DFT (r2SCAN) predicts that orthorhombic CaO₃Ti has a Fröhlich coupling constant αh of 4.4 and a Frohlich parameter (electron) of 2.1.